Crystal; Space group; Functional; Result
Li2Ni3TeO8; C2/m; r2SCAN+U; largest spin moment within a sphere 1.65 μB
scheelite ZrGeO4; -; r2SCAN meta-GGA; "electrons per atom (filled shells, O 2p) 5.0; band centre from the valence band top (filled shells, O 2p) -2.48 eV"